Simulation summary

1. Pt3CdO6 (Cmmm): DFT-r2SCAN energy above the convex hull 0.0 meV atom⁻¹, cohesive energy of the solid 4.35 eV/atom, volumetric mass density 11.23 g/cm3, ΔH_f (incl. SOC) -0.851 eV/atom
2. Mg2AsN3 (1 0 0) (Cmc21), terminated by Mg over N, from the bulk band edges: DFT-HSE06 E_vac − E_VBM 5.12 eV
3. VTlI3 (C2/c): r2SCAN+U+rVV10 main component V_zz of the EFG tensor at Tl 7.93 ×10²¹ V/m², EFG asymmetry (Tl) 0.27, main component V_zz of the EFG tensor at V -1.23 ×10²¹ V/m², EFG asymmetry (V) 0.55, V quadrupolar coupling constant C_Q (absolute value) 1.55 MHz, highest ν_NQR(V) 0.322 MHz
4. Tl3CaCu2F9 (C2): r2SCAN+U energy above the convex hull 22 meV atom⁻¹, volumetric mass density 6.92 g/cm3, ΔH_f (incl. SOC) -2.339 eV/atom
5. C49-TiSi2/GaP(001) stack: r2SCAN with HSE06 band edges (remark: this method failed a lab check: a barrier's change between two contacts on one III–V crystal; this method failed a lab check: a barrier's change between two nitrides or other such compounds on Si or Ge) barrier height Φ_Bn 1.27 eV, barrier height Φ_Bp 0.965 eV
6. glassy Zn0.78Ga0.12W0.1O1.26: r2SCAN+rVV10 (remark: a learned potential made the glass) harmonic phonon specific heat at 100 K 0.218 J g⁻¹ K⁻¹, harmonic phonon specific heat at 150 K 0.305 J g⁻¹ K⁻¹, harmonic phonon specific heat at 200 K 0.370 J g⁻¹ K⁻¹, harmonic phonon specific heat at 250 K 0.418 J g⁻¹ K⁻¹, harmonic phonon specific heat at room temperature 0.452 J g⁻¹ K⁻¹, harmonic phonon specific heat at 400 K 0.496 J g⁻¹ K⁻¹
7. ZnCu6Y2 (P-3m1): DFT-r2SCAN C11 136 GPa, C12 72.0 GPa, C13 92.9 GPa, C33 142 GPa, C44 37.4 GPa, C14 21.4 GPa
8. glassy Al0.58Sc0.22Si0.2O1.6: r2SCAN+rVV10 (remark: a learned potential made the glass) harmonic phonon specific heat at 100 K 0.236 J g⁻¹ K⁻¹, harmonic phonon specific heat at 150 K 0.400 J g⁻¹ K⁻¹, harmonic phonon specific heat at 200 K 0.541 J g⁻¹ K⁻¹, harmonic phonon specific heat at 250 K 0.655 J g⁻¹ K⁻¹, harmonic phonon specific heat at room temperature 0.745 J g⁻¹ K⁻¹, harmonic phonon specific heat at 400 K 0.872 J g⁻¹ K⁻¹
9. half-Heusler ScNiBi (F-43m), (110) surface, no spin: r2SCAN+rVV10 E_surf 1.50 J/m²
10. η-Sn4Au (Ccce), uniaxial strain ∥ [100]: +2.4%: revTPSS electronic density of states near the Fermi level (within about 0.2 eV) 0.470 states/eV per atom
11. Ho2OsGe2 (C2/m): DFT-r2SCAN C46 -1.0 GPa
12. MgNaAs (P4/nmm): HSE06 + SOC number density of carriers of each sign without doping at 900 K 1e+15 per cm³
13. CrMg5As4 (P21/m): r2SCAN+rVV10 volumetric mass density 3.81 g/cm3, energy above the lowest-energy combination of other phases 87 meV atom⁻¹, cohesive energy of the solid 3.12 eV/atom, density of states at the Fermi level 0.15 per eV per atom
14. amorphous Ti58Zr26Ta16 oxide: DFT-r2SCAN (remark: a learned potential made the glass) static k value 24.855
15. GaIr5Zr2 (Pbam): DFT-r2SCAN ħω_p 2.65 eV, root-mean-square Fermi velocity 2.73 ×10⁵ m/s, figure of merit ρ_0λ 24.2 ×10⁻¹⁶ Ω m², smallest intraband plasma frequency 2.42 eV, maximum plasma energy ħω_p 2.82 eV, product of bulk resistivity and mean free path (ρ_0λ) along the optimal axis 19.7 ×10⁻¹⁶ Ω m²
16. RhF3 (Fd-3m): DFT-r2SCAN band-gap shift per unit pressure 88.1 meV/GPa, calculated hydrostatic deformation potential of the gap (dE_g/dlnV) -4.41 eV, calculated derivative of the smallest direct gap with respect to ln V -4.49 eV, bulk modulus B 50.1 GPa
17. RuFeP4 (P2/m): r2SCAN + SOC (remark: The undoped crystal's own electrons and holes change the coefficient by 10 μV/K or more up to 10¹⁹ per cm³ at 600 K and up to 10²⁰ at 900 K, and the second set's often at heavier doping and lower temperature too. Those values hang on the gap, and on giving electrons and holes the same relaxation time. r2SCAN usually makes a gap too narrow. HSE06 gives these bands a gap of 1.11 eV) undoped electrical conductivity over relaxation time along the best-conducting direction at room temperature 0.00041 ×10¹⁸ per Ω m s, undoped electrical conductivity over relaxation time along the best-conducting direction at 600 K 0.15 ×10¹⁸ per Ω m s, undoped electrical conductivity over relaxation time along the best-conducting direction at 900 K 1.3 ×10¹⁸ per Ω m s, undoped σ/τ along the second-best conducting axis at room temperature 0.00028 ×10¹⁸ per Ω m s, undoped σ/τ along the second-best conducting axis at 600 K 0.10 ×10¹⁸ per Ω m s, undoped σ/τ along the second-best conducting axis at 900 K 0.97 ×10¹⁸ per Ω m s
18. junction between AlAs0.4375P0.0625Sb0.5 and CdSTe (Te fraction 0.0625) on a (110) InP substrate: HSE06 + SOC valence band lineup (first layer measured from the second layer) 1.217 eV, calculated band gap of the first layer 1.531 eV, calculated band gap of the second layer 1.797 eV
19. Sr3UO14Te4 (C2/c): DFT-r2SCAN Bader partial charge averaged over Sr sites 1.68 e, Bader partial charge averaged over U sites 3.05 e, Bader partial charge averaged over Te sites 2.32 e, Bader partial charge averaged over O sites -1.24 e
20. WTaSi, film, in (010) orientation,, ~9 Å slab cut parallel to {100} of the tetragonal parent structure, with Mo occupying the outermost Ta sites: DFT-r2SCAN electronic density of states near the Fermi level (within about 0.2 eV) 0.713 states/eV per atom
21. Cd2GeSiP4 (I-4): DFT-r2SCAN highest polar LO phonon frequency 480 cm^-1
22. Al2PtIrNi2Ti2 (P-4m2): DFT-r2SCAN normalized volume derivative of the magnetic moment, (V/M)(dM/dV) 1.85
23. PtNi5 (Cmmm): DFT-r2SCAN volume-normalized absorption cross section of a small nanosphere in water (400–700 nm) 13 μm²/μm³, volume-normalized absorption cross section of a small nanosphere in water (700–1350 nm) 3.3 μm²/μm³
24. AlPd5 (P-62m): DFT-r2SCAN bulk resistivity times mean free path along the axis where the product is largest 15.2 ×10⁻¹⁶ Ω m²
25. Cs2SrSnBr6 (P4/mmm): r2SCAN+rVV10 energy above the convex hull 34 meV atom⁻¹, cohesive energy of the solid 3.38 eV/atom, volumetric mass density 3.94 g/cm3, ΔH_f (incl. SOC) -1.790 eV/atom
26. Li3Zn2SbO6 (C2/m): r2SCAN+U, scaled to measurement E_em(Mn²⁺) from r²SCAN+U 1.52 eV
27. OsSi2 (C2/m): r2SCAN + SOC (remark: The undoped crystal's own electrons and holes change the coefficient by 10 μV/K or more up to 10²⁰ per cm³ at 300 K, up to 10²⁰ at 600 K and up to 10²¹ at 900 K, and the second set's often at heavier doping and lower temperature too. Those values hang on the overlap, and on giving electrons and holes the same relaxation time. HSE06 gives these bands a gap of 0.24 eV) number density of carriers of each sign without doping at room temperature 1.8e+20 per cm³, number density of carriers of each sign without doping at 600 K 2.5e+20 per cm³, number density of carriers of each sign without doping at 900 K 3.4e+20 per cm³
28. P2S7 (P-1): r2SCAN+rVV10 effective mass of conduction electrons along a direction inclined 8° to the reciprocal lattice vector a* 0.85 m0, m_e* at 8° from b 1.9 m0, effective mass of electrons at an angle of 2° to the normal of the ab plane 32 m0
29. inverse perovskite SnSr3O, uniaxial strain ∥ [001]: -1.6%: MACE-MPA-0+D3(BJ) (machine-learned potential) atomic volume 26.3 Å^3/atom
30. PbIn4S3 (I4/mmm): DFT-r2SCAN volumetric mass density 6.547 g/cm3, average distance from each atom to its closest neighbor 2.800 Å, lattice parameter a 5.836 Å, length of lattice vector c 11.36 Å, average Pb-site bond length (6 nearest neighbors) 2.936 Å
31. corundum-type Nb2Mg4O9, point defect W_Nb: DD-RSH-CAM trap level E_t − E_v (+1/0) 4.95 eV, trap depth E_c − E_t (+1/0) 1.88 eV, trap level E_t − E_v (0/−1) 5.59 eV, trap depth E_c − E_t (0/−1) 1.24 eV
32. LaCsTe2 (R-3m): r2SCAN+rVV10 formation energy -1.76 eV/atom